First-principles data

Crystal & Space group & Method & Remark & Net magnetic moment [μB/formula unit] \\
\hline
orthorhombic Na$_2$OsCl$_3$Br$_3$ & No. 42 & PBE & another spin order may be lower & 2.00 \\
tetragonal Hf$_2$Ir$_5$Cu & No. 123 & PBE & - & 0.00 \\
orthorhombic CrRh$_5$ & No. 65 & PBEsol & - & 0.72 \\
tetragonal CsV$_2$OS$_2$ & No. 123 & r2SCAN & - & 0.00 \\
monoclinic Ti$_2$Si$_2$O$_7$ & No. 12 & r²SCAN+SOC & other calculations of this phase find no net moment & 2.00 \\
orthorhombic Na$_3$BaH$_5$ & No. 63 & r2SCAN & - & 0.00 \\
monoclinic In(OH)$_2$F·H$_2$O & No. 4 & r²SCAN+rVV10 & - & 0.00 \\
Zn2CrS4 & Cm & r²SCAN+rVV10 & the magnetic order is undecided & 2.91 \\
tetragonal LiFeP & No. 129 & rev-vdW-DF2 & - & 0.00 \\
hexagonal CsTaO$_2$F$_2$ & No. 189 & r²SCAN+rVV10 & - & 0.00 \\
cubic NaHgSb & No. 216 & r²SCAN+rVV10 & - & 0.00 \\
Cs3LaF6 & C2/m & r2SCAN & - & 0.00 \\